Calculated properties

We ran r2SCAN on LiSmP4O12 [C2/c] (at 600 K) and found that its a-axis lattice thermal conductivity of a single 100 nm grain is 1.6 W/(m K), its κ$_L$ ∥ b (within one 100 nm grain) is 1.7 W/(m K) and its lattice contribution to the thermal conductivity along c within one grain of size 100 nm is 1.4 W/(m K). When monoclinic FePa$_2$S$_6$ [P2$_1$/c, no. 14] is calculated with r2SCAN, the hole effective mass at 5° from the c* axis is 0.71 mₑ, the m$_h$* (5° from a) is 2.0 mₑ and the m*$_h$,b is 3.6 mₑ. We ran r2SCAN+rVV10 on Ag$_2$ZnSnS$_4$(001) on cubic ZnS(100) and found that its ideal work of separation (W$_{sep}$) is 1.24 J/m2, its minimum distance across the interface d$_{min}$ is 2.43 angstrom and its dipole-induced potential shift at the interface is -1.15 eV. When monoclinic CsRbFe$_2$Cl$_8$ [C2/m, no. 12] is calculated with r2SCAN+U+rVV10, the nearest-neighbour bond length d(Fe–Cl) is 2.21 angstrom, the nearest-neighbour bond length d(Rb–Cl) is 3.30 angstrom and the nearest-neighbour bond length d(Cs–Cl) is 3.47 angstrom.